Computed values

CsGaTe2 in No. 15
functional: r²SCAN
volume of the unit cell (Z = 4): 673.0 Å³

MgZnGaAl2 in No. 107
functional: PBEsol
volume of the unit cell (Z = 2): 179.0 Å³

LaFe2Si2 in No. 139
functional: r²SCAN
volume of the unit cell (10 atoms): 171.5 Å³

CaCu4P2 in No. 136
functional: r²SCAN
volume of the unit cell (Z = 2): 198.4 Å³

chalcopyrite CdSnSb2
functional: PET-OMAD-S (machine-learned potential)
volume of the unit cell: 547.8 Å³
number of atoms in the cell: 16

Hf2ZrNi4As4 in No. 121
functional: HSE06
volume of the unit cell: 377.1 Å³
number of atoms in the cell: 22

Zr3SeS2 in R32
functional: WC
volume of the unit cell (hexagonal axes): 328.5 Å³
number of formula units Z: 3
volume per atom: 18.25 Å³

Dy2OS2 in No. 14
functional: r²SCAN
volume of the unit cell: 383.6 Å³
number of atoms in the cell: 20

Ru4NiRh3P4 in P-43m
functional: r²SCAN
volume of the unit cell: 164.1 Å³
number of formula units Z: 1
volume per atom: 13.67 Å³

In6N5Sb in No. 8
functional: PET-MAD-S 1.6 (machine-learned potential)
volume of the unit cell (Z = 2): 431.7 Å³

Rh2CuSi in No. 225
functional: r²SCAN+SOC
volume of the unit cell: 199.1 Å³
number of formula units Z: 4
volume per atom: 12.45 Å³

LuTh2GeSi4 in No. 38
functional: HSE06
volume of the unit cell: 336.3 Å³
number of formula units Z: 2
volume per atom: 21.02 Å³

AgCuZnSnSe4 in No. 1
functional: HSE06
volume of the unit cell (24 atoms): 599.5 Å³

NaBaZrBiO6 in No. 129
functional: PBE
volume of the unit cell (Z = 2): 297.5 Å³

Cd2Pb8Se3STe6 in Pm
functional: r²SCAN
remark: doubtful: the cells may differ in a second way, such as a distortion that only some of them made, so their differences needn't come from the stated change
volume of the unit cell: 690.7 Å³
number of formula units Z: 1

Ca2SSe in R-3m
functional: PET-OMat-S (machine-learned potential)
volume of the unit cell (hexagonal axes, 12 atoms): 298.9 Å³